Computed values

## NHS7 (space group Pnma)
r²SCAN+rVV10 shifted to the HSE06 gap results
n (E ∥ a, λ = 589 nm): 1.99
real part of the refractive index for E ∥ b at 589 nm: 2.35
refractive index n_c at 589 nm: 2.43

## CsTiS2O8 (space group P-1)
r²SCAN+U shifted to the HSE06 gap results
refractive index (589 nm, 45° from c): 1.64
refractive index n at 50° from [100] (λ = 589 nm): 1.64
index of refraction at 31° to the b-axis for a wavelength of 589 nm: 1.66

## PaCa3Na2Te6 (space group C2/m)
r²SCAN+rVV10 shifted to the HSE06 gap results
real part of the refractive index for E ∥ b at 589 nm: 2.46
refractive index n at 6° from [100] (λ = 589 nm): 2.47
refractive index (589 nm, nearly ⊥ ab plane): 2.51

## Ce3BaK2O8 (space group R3m)
r²SCAN shifted to the HSE06 gap results
RI at 589 nm (polarization ⊥ c): 2.00
refractive index n_c at 589 nm: 1.81

## ZnCsCl3 (space group C2/m)
r²SCAN+rVV10 shifted to the HSE06 gap results
refractive index n at 41° from [100] (λ = 589 nm): 1.67
refractive index (589 nm, 40° from c): 1.71
real part of the refractive index for E ∥ b at 589 nm: 1.71

## Be2Ge2AsP3 (space group C2)
r²SCAN shifted to the HSE06 gap results
refractive index n at 52° from [100] (λ = 589 nm): 3.37
real part of the refractive index for E ∥ b at 589 nm: 3.44
refractive index (589 nm, 25° from c): 3.46

## GaMnO3 (space group Cmcm)
r²SCAN+U shifted to the HSE06 gap results
n (E ∥ a, λ = 589 nm): 2.29
real part of the refractive index for E ∥ b at 589 nm: 2.01
refractive index n_c at 589 nm: 2.04

## KC3O5N4H (space group P-1)
r²SCAN shifted to the HSE06 gap results
refractive index (589 nm, 27° from c): 1.57
index of refraction at 39° to the b-axis for a wavelength of 589 nm: 1.91
refractive index n at 52° from [100] (λ = 589 nm): 2.00

## WZn2CaN4 (space group Pmn21)
r²SCAN shifted to the HSE06 gap results
n (E ∥ a, λ = 589 nm): 2.49
real part of the refractive index for E ∥ b at 589 nm: 2.50
refractive index n_c at 589 nm: 2.51

## Na3TlTe2O6 (space group P-3)
r²SCAN shifted to the HSE06 gap results
RI at 589 nm (polarization ⊥ c): 2.03
refractive index n_c at 589 nm: 1.89

## CoK2F5 (space group Pmmm)
r²SCAN+U shifted to the HSE06 gap results
n (E ∥ a, λ = 589 nm): 1.45
real part of the refractive index for E ∥ b at 589 nm: 1.48
refractive index n_c at 589 nm: 1.48

## TiOCl (space group Pmmn)
r²SCAN+U+rVV10 shifted to the HSE06 gap results
n (E ∥ a, λ = 589 nm): 2.05
real part of the refractive index for E ∥ b at 589 nm: 2.06
refractive index n_c at 589 nm: 1.97